Simulation summary

Q: What does hybrid DFT (HSE06) give for the AsCd₂Ge₂P₃(111̄) surface (C2, #5) (P-terminated, with Ge beneath, from the bulk band edges)?
A: The surface ionization energy is 5.52 eV.

Q: What does PET-OMat-S (machine-learned potential) give for a neutral molybdenum-on-hafnium antisite defect (MoHf) in HfMoN₂ (P6̄m2, #187) (vs. pure elements, 32 atoms/cell)?
A: The defect formation energy is 2.77 eV.